DFT results

- AlNi<sub>2</sub>Sc<sub>6</sub> [Immm, orthorhombic]: r²SCAN energy width ΔE of the hyperbolic window 0.00 eV, average interband ε₂ between 800 and 2500 nm 41
- Ag<sub>7</sub>Pt<sub>5</sub> [Pm, monoclinic]: r²SCAN atomic volume 16.3 Å³ per atom
- O<sub>7</sub>PSr<sub>2</sub>V [Cm, monoclinic]: r²SCAN mean on-site force constant Φ<sub>ii</sub> of Sr 120 N/m, mean on-site force constant Φ<sub>ii</sub> of V 825 N/m, mean on-site force constant Φ<sub>ii</sub> of P 972 N/m, mean on-site force constant Φ<sub>ii</sub> of O 290 N/m
- CoGaRuY<sub>2</sub> [Imm2, orthorhombic]: r²SCAN G-modulus 31.2 GPa, Young's modulus (Y) 84.4 GPa, Poisson's ratio ν 0.35, calculated density 6.95 g cm⁻³, incompressibility K 92.4 GPa, universal anisotropy 0.74
- HfSiO<sub>4</sub>(100) on InGaO<sub>3</sub>(0001): r2SCAN+rVV10 work of separation W<sub>sep</sub> 1.15 J m-2, minimum distance across the interface d<sub>min</sub> 2.12 Å, dipole potential step across the interface 1.53 eV
- AlIn<sub>3</sub>P<sub>4</sub> [P-43m, cubic]: r²SCAN average Bader volume of In 21.2 Å^3, average Bader volume of Al 6.7 Å^3, average Bader volume of P 31.0 Å^3
- BaLi<sub>4</sub>Se<sub>3</sub> [R-3m, rhombohedral]: r2SCAN+rVV10 calculated density 3.72 g cm⁻³, energy above the lowest-energy combination of other phases 29 meV/atom, cohesive energy E<sub>c</sub> 3.74 eV/atom
- BaLaThCu3Sb4 [P1]: r2SCAN+rVV10 atomic volume 24.4 Å³ per atom
- AgF<sub>12</sub>Rb<sub>2</sub>Sc<sub>3</sub> [R-3m, rhombohedral]: HSE06 computed E<sub>g</sub> (direct) 5.61 eV, computed E<sub>g</sub> (with SOC) 5.38 eV, computed direct gap E<sub>g</sub>,dir with spin-orbit coupling included 5.46 eV
- Au<sub>4</sub>GaZn [Cmc2<sub>1</sub>, orthorhombic]: r²SCAN average Bader volume of Au 20.0 Å^3, average Bader volume of Zn 11.3 Å^3, average Bader volume of Ga 13.3 Å^3
- Ga<sub>2</sub>MgN<sub>4</sub>Sn [I-42m, tetragonal]: r2SCAN+D3(BJ)-ATM static dielectric constant 10.0
- Ir<sub>2</sub>NiRh<sub>2</sub> [Immm, orthorhombic]: r²SCAN average on-site plus induced spin moment μ<sub>s</sub> per Ni 0.42 Bohr magnetons
- CuGa<sub>3</sub>Y<sub>3</sub> [C2/m, monoclinic]: r²SCAN free-carrier plasma energy without interband screening 2.35 eV, smallest eigenvalue of the unscreened plasma frequency tensor 1.80 eV, position of the lowest plasmon resonance 13.59 eV, plasmonic quality factor −ε<sub>1</sub>/ε<sub>2</sub> at 633 nm 0.17, fraction of incident sunlight absorbed by an opaque specimen 47 %, daylight transmittance of a 10 nm film 36 %
- Mn<sub>3</sub>Ru<sub>3</sub>Sn<sub>2</sub> [P-6m2, hexagonal]: r²SCAN E<sub>f</sub> -0.04 eV/atom
- C<sub>10</sub>H<sub>10</sub>Br<sub>4</sub>N<sub>2</sub>Pt [C2/m, monoclinic]: RS-DDH+SOC computed band gap 2.35 eV
- Al<sub>2</sub>B<sub>4</sub>N<sub>3</sub>P<sub>3</sub> [C222, orthorhombic]: PET-OMat-S (machine-learned potential) Voigt–Reuss–Hill shear modulus 110.8 GPa, Young's modulus E in the Hill approximation 274.6 GPa, isotropic Poisson ratio (VRH) 0.239, longitudinal sound velocity v<sub>l</sub> (polycrystalline) 10.21 km/s, polycrystalline transverse sound velocity 5.974 km/s, Debye temperature Θ<sub>D</sub> from the average sound velocity 905.0 K
- Ag<sub>5</sub>Mg [Amm2, orthorhombic]: r²SCAN C<sub>abs</sub>/V of a small sphere in water (400–700 nm) 21 μm²/μm³, C<sub>abs</sub>/V of a small sphere in water (700–1350 nm) 1.3 μm²/μm³
- orthorhombic MgO<sub>3</sub>Si perovskite, Al<sub>Si</sub>: r2SCAN with HSE06 band edges (remark: further charges may be stable) zero-phonon line energy E<sub>ZPL</sub> for capture of an electron by the defect with charge 0 6.62 eV, Franck-Condon shift d<sub>FC</sub> for capture of an electron by a center of charge 0 1.41 eV, mean phonon energy ħω for electron capture at q = 0 80 meV, lower bound to the Huang-Rhys S factor for electron capture at a centre in charge state 0 17.7, classical activation energy for non-radiative electron capture by a centre of charge 0 4.81 eV, PL band maximum ħω_max for radiative capture of a CBM electron in charge state 0 5.21 eV
- Cr3Si-type Mo<sub>3</sub>Si, Re<sub>Si</sub>, substituted fraction x = 1/8: HSE06 electronic density of states near the Fermi level (within about 0.4 eV) 0.490 states/eV per atom
- Ba<sub>2</sub>CaF<sub>6</sub> (001) [Immm, orthorhombic], terminated by a half layer of CaF<sub>2</sub> over 2 F, from the bulk band edges: HSE06 E<sub>vac</sub> − E<sub>CBM</sub> -0.15 eV
- Pt<sub>2</sub>W [Immm, orthorhombic]: OFR2 atomic volume 15.0 Å³ per atom
- AgBiMgSr [F-43m, cubic]: LDA lowest ω<sub>opt</sub>(Γ) (< 0 if imaginary) 59.06 cm-1
- a-Hf<sub>0.52</sub>La<sub>0.4</sub>Al<sub>0.08</sub>O<sub>1.76</sub>: r2SCAN+rVV10 (remark: a learned potential made the glass) mass density (ρ) 7.506 g cm⁻³, Young's modulus (Y) 112.181 GPa, average cation coordination number 6.314, average bond length 2.249 Å, E<sub>form</sub> -3.725 eV/atom
- BiTe<sub>2</sub>Tl [R-3m, rhombohedral]: r2SCAN+rVV10 E<sub>f</sub> -0.34 eV/atom
- BaFrS<sub>4</sub>Sb [P2<sub>1</sub>/m, monoclinic]: r2SCAN+rVV10 computed band gap 2.41 eV
- AsBaBiO<sub>6</sub> [P312, trigonal]: r²SCAN in-plane electron effective mass m*<sub>ab</sub> 0.45 mₑ, electron effective mass along the c axis 0.93 mₑ
- BaGeO<sub>4</sub>Sr [P2<sub>1</sub>2<sub>1</sub>2<sub>1</sub>, orthorhombic]: r²SCAN G-modulus 44 GPa, Young's modulus (Y) 111 GPa
- low quartz (O<sub>2</sub>Si), Mg<sub>Si</sub>-F<sub>O</sub>: HSE06 M<sub>tot</sub> (q = 0) 1 Bohr magnetons, M<sub>tot</sub> (q = -1) 0 Bohr magnetons
- NiSb(10-10) on NiF<sub>2</sub>(110): r2SCAN+rVV10 minimum distance across the interface d<sub>min</sub> 2.20 Å, dipole potential step across the interface -1.15 eV
- Cu<sub>2</sub>Se<sub>2</sub>SiTe<sub>2</sub>Zn [C2, monoclinic], n-type conduction: r2SCAN+SOC (remark: The undoped crystal's own electrons and holes change the coefficient by 10 μV/K or more up to 10¹⁸ per cm³ at 900 K, and the second set's often at heavier doping and lower temperature too. Those values hang on the gap, and on giving electrons and holes the same relaxation time. r2SCAN usually makes a gap too narrow. HSE06 gives these bands a gap of 1.24 eV) largest ratio of power factor to scattering time at 300 K 4.9 ×10¹⁰ W/(m K² s), largest ratio of power factor to scattering time at 600 K 15 ×10¹⁰ W/(m K² s), largest ratio of power factor to scattering time at 900 K 29 ×10¹⁰ W/(m K² s)
- MnSe<sub>5</sub>Zn<sub>4</sub> [I-4, tetragonal]: HSE06 computed band gap 2.61 eV
- InCu2Ce(110) [Fm-3m], 9.4-Å-thick slab: PBEsol total magnetic moment per atom 0.10 Bohr magnetons per atom